When Ag substituting for In (site 1 of 3) in Y2PdIn8 [P4/mmm] (1 in 24) is calculated with DFT (r2SCAN), the unit cell dimension a is 4.642 Å, the lattice constant c is 12.01 Å, the doped-site bond distance d_avg, averaged over the 12 nearest neighbours is 3.231 Å and the volumetric strain based on volume per atom is -0.973 %.

We ran DFT (r2SCAN) on tetragonal Ag2CdGeS4 [I-42m, #121] (at T = 300 K) and found that its median phonon MFP for thermal transport is 7.9 nm, its median velocity of the phonons responsible for heat conduction is 1.4 km s⁻¹ and its τ_median of heat-conducting phonons is 5.1 ps.

We ran DFT (r2SCAN) on monoclinic Ag2RhSr6 [P2_1/c, #14] and found that its g(E_F) is 0.58 per eV per atom.

When orthorhombic FeSe2Zr6 [Pnnm, #58] is calculated with DFT (r2SCAN), the g(E_F) is 0.69 per eV per atom.

We ran r2SCAN + spin-orbit coupling on holes in tetragonal MgP2Sn [I-42d, #122] and found that its maximum PF/τ at 300 K is 17 ×10¹⁰ W/(m K² s), its maximum PF/τ at 600 K is 47 ×10¹⁰ W/(m K² s) and its maximum PF/τ at 900 K is 74 ×10¹⁰ W/(m K² s).

When MgCd2HgTe4 [P-42m] (at 1 GPa) is calculated with SG4, the average volume per atom is 33.2 Å³ per atom.

We ran HSEsol on triclinic As16Ba7PbS32 [P1, #1] and found that its magnetic moment per atom is 0.00 μB per atom.

We ran r2SCAN+rVV10 on C6H9ClN2O6S [P21] and found that its calculated direct band gap is 4.40 eV.